Calculated properties

Compound	Symmetry	Method	Result
calcium nitride Ca₃N	P3̄m1	BEEF-vdW	cell volume V (4 atoms) 112.8 Å³; volume per atom 28.21 Å³
Ag5InSnSb	Pmm2	PW91	cell volume V (Z = 1) 168.0 Å³; volume per atom 21.00 Å³
L12 Pt₃Hf	-	MS-PBEl	cell volume V 62.98 Å³; number of formula units Z 1
cubic AlLaO₃	Pm3̄m	OFR2	cell volume V 53.69 Å³; number of formula units Z 1
Ca3Ag3PSb2	P-6	PET-OMat-S (machine-learned potential)	cell volume V 211.9 Å³; number of formula units Z 1; volume per atom 23.55 Å³
rock-salt LuS	-	MACE-MPA-0 (machine-learned potential)	cell volume V (Z = 4) 157.7 Å³
Au	Fm-3m	optB88-vdW	cell volume V (4 atoms) 71.77 Å³
SiSn	Imm2	GGA-PBEsol	cell volume V 320.7 Å³; number of formula units Z 6
intermetallic Au₂CuAl	P4/mmm	AM05	cell volume V 59.55 Å³; number of atoms in the cell 4
intermetallic Na₂Cd₁₁	Pm3̄	r²SCAN	cell volume V (Z = 3) 885.3 Å³
AlAsO₃	R3̄	HSE	cell volume V (hexagonal axes) 435.0 Å³; number of formula units Z 6; volume per atom 14.50 Å³
intermetallic HfTaMo₂	P4/mmm	PET-OMAD-S (machine-learned potential)	cell volume V (Z = 1) 68.03 Å³
cobalt nickel boride Co₂Ni₄B₃	I4/mcm	r²SCAN	cell volume V 308.5 Å³; number of formula units Z 4; volume per atom 8.570 Å³
Tl₂TeCl₄I₂	I4/m	vdW-DF3-opt1	cell volume V (18 atoms) 563.5 Å³
intermetallic Y₃Cu₃Al₈	Immm	r²SCAN	cell volume V (28 atoms) 505.7 Å³
Cd2ICl3	Cm	rVV10	cell volume V 686.6 Å³; number of formula units Z 4
Ca2AgIn	P4/mmm	PET-MAD-S 1.6 (machine-learned potential)	cell volume V (4 atoms) 106.3 Å³
intermetallic PdAlSn	F4̄3m	GGA-PBEsol	cell volume V 231.9 Å³; number of atoms in the cell 12
sodium thallium silver oxide Na₄Tl₃AgO₈	C2/m	r²SCAN	cell volume V (Z = 2) 427.2 Å³
rock-salt SnTe	-	vdW-DF	cell volume V 287.1 Å³; number of atoms in the cell 8
intermetallic ScTiRh	P4/nmm	GGA-PBEsol	cell volume V (6 atoms) 103.4 Å³; volume per atom 17.23 Å³
intermetallic Ta₂V	Cmmm	r²SCAN+rVV10	cell volume V 498.0 Å³; number of atoms in the cell 30; volume per atom 16.60 Å³
Ru₂Ba₅KH₁₂OF	P4/m	r²SCAN	cell volume V (Z = 1) 322.1 Å³; volume per atom 14.64 Å³
Ag2Ga2SeSTe2	P1	SevenNet-0 (machine-learned potential)	cell volume V (8 atoms) 221.2 Å³; volume per atom 27.65 Å³